Calculated properties

When trigonal Cu₃GaBr₂Cl₄ in P31m, trigonal is calculated with r2SCAN with spin-orbit coupling, the spin splitting at the valence edge in r2SCAN is 2 meV, the Rashba coefficient of the valence edge in r2SCAN is 0.03 eV Å, the spin splitting at the conduction edge in r2SCAN is 1 meV, the Rashba coefficient of the conduction edge in r2SCAN is 0.06 eV Å and the share of the conduction edge's spins on one axis in r2SCAN is 50 %. When YSbO2I2 in Cm is calculated with r2SCAN with spin-orbit coupling, the spin splitting at the valence edge in r2SCAN is 183 meV, the spin splitting at the conduction edge in r2SCAN is 17 meV, the Rashba coefficient of the conduction edge in r2SCAN is 0.48 eV Å, the share of the conduction edge's spins on one axis in r2SCAN is 54 % and the valley splitting of the valence edge in r2SCAN is 183 meV. When La3SbO3F3 in R-3m is calculated with r2SCAN with spin-orbit coupling, the spin splitting at the valence edge in r2SCAN is 0.000 meV, the Rashba coefficient of the valence edge in r2SCAN is 0.00 eV Å, the spin splitting at the conduction edge in r2SCAN is 0.000 meV, the Rashba coefficient of the conduction edge in r2SCAN is 0.00 eV Å and the valley splitting of the valence edge in r2SCAN is 0.000 meV. When Rb2Ba2BiI3 in R-3m is calculated with r2SCAN with spin-orbit coupling, the spin splitting at the valence edge in r2SCAN is 0.000 meV, the Rashba coefficient of the valence edge in r2SCAN is 0.00 eV Å, the spin splitting at the conduction edge in r2SCAN is 0.000 meV, the Rashba coefficient of the conduction edge in r2SCAN is 0.00 eV Å and the valley splitting of the valence edge in r2SCAN is 0.000 meV.